DFT results

Hf₂CoRh (#123) | r²SCAN | colour CIELAB (L*) 72 | colour CIELAB (a*) 5 | colour CIELAB (b*) -2 | colour CIELAB (C*) 5
In₅Bi₃O (#140) | r2SCAN+rVV10 | energy of formation -0.3 eV/atom
LaMg₅Sb₄ (#164) | r2SCAN+rVV10 | permittivity at 633 nm (ε1) 13 | permittivity at 633 nm (ε2) 3.5
Y₆SbP₂Se₃ (#12) | r²SCAN | interband ε2 (0.5 eV) 49 | interband ε2 (0.75 eV) 18 | interband ε2 (1 eV) 10 | interband ε2 (1.25 eV) 4.2 | interband ε2 (1.5 eV) 2.9 | interband ε2 (2 eV) 2.8
InAlAs₂ (#160), aluminum interstitial | r2SCAN+rVV10 with HSE06 band edges (remark: further charges may be stable) | transition level above valence band (+3/+2) 0.74 eV | transition level below conduction band (+3/+2) 0.65 eV | transition level above valence band (+2/+1) 1.06 eV | transition level below conduction band (+2/+1) 0.33 eV | transition level above valence band (+1/0) 1.37 eV | transition level below conduction band (+1/0) 0.01 eV
Li₂Mg₅H₁₂ (#12) | r²SCAN | electron density of states mass 0.62 m_e | effective density of conduction states at 300 K 1.2e+19 per cm³ | distance to the next conduction band 0.51 eV | hole mass 1.1 m_e | hole density of states mass 3.2 m_e | effective density of valence states at 300 K 1.4e+20 per cm³
sulvanite-type Cu₃VTe₄, substitutional samarium impurity at the copper site | r2SCAN+rVV10 with HSE06 band edges | zero phonon line (hole capture at charge 0) 0.58 eV | relaxation energy (hole capture at charge 0) 0.12 eV | emission peak if radiative (hole capture at charge 0) 0.46 eV | emission width at 300 K (hole capture at charge 0) 0.19 eV
BaAl₄O₇ (#62), aluminum interstitial | r2SCAN with HSE06 band edges (remark: further charges may be stable) | transition level above valence band (+3/+2) 3.73 eV | transition level below conduction band (+3/+2) 2.30 eV | transition level above valence band (+2/+1) 4.39 eV | transition level below conduction band (+2/+1) 1.64 eV | transition level above valence band (+1/0) 6.00 eV | transition level below conduction band (+1/0) 0.04 eV
Ca₂GaGeN (#11), conduction-band electrons | r2SCAN + spin-orbit coupling (remark: The undoped crystal's own electrons and holes change the coefficient by 10 μV/K or more up to 10¹⁹ per cm³ at 300 K, up to 10²⁰ at 600 K and up to 10²⁰ at 900 K, and the second set's often at heavier doping and lower temperature too. Those values, of which some even have their sign reversed, hang on the gap, and on giving electrons and holes the same relaxation time. r2SCAN usually makes a gap too narrow. HSE06 gives these bands a gap of 0.42 eV) | highest power factor over relaxation time (300 K) 13 ×10¹⁰ W/(m K² s) | highest power factor over relaxation time (600 K) 28 ×10¹⁰ W/(m K² s) | highest power factor over relaxation time (900 K) 39 ×10¹⁰ W/(m K² s)
BaIrNiAs₂ (#119) | GGA-PBEsol | volume 20 Å³/atom
SrCaZn₂ (#38) | r²SCAN | resistivity times mean free path along worst axis 29.2 ×10⁻¹⁶ Ω m²
K₄AuCuAsP (#8) | N12 | mean electron mass 0.43 m_e